Computed values

| Compound | Symmetry | Functional | Result |
|---|---|---|---|
| Hf-Pd-In compound Hf₆PdIn₂ | P6̄2m, No. 189 | r2SCAN meta-GGA | volume of the conventional unit cell 192.0 Å³; number of atoms in the cell 9; volume per atom 21.33 Å³ |
| Sr-Au-Bi compound SrAuBi₂ | P4/nmm, No. 129 | MACE-MPA-0 (machine-learned potential) | volume of the conventional unit cell (8 atoms) 238.0 Å³ |
| BaSiSO6 | F-43m | DFT-LDA | volume of the conventional unit cell (Z = 4) 376.7 Å³ |
| gamma-copper(I) iodide | F4̄3m, No. 216 | PET-OMAD-S+D3(BJ) (machine-learned potential) | volume of the conventional unit cell 203.0 Å³; number of formula units Z 4; volume per atom 25.37 Å³ |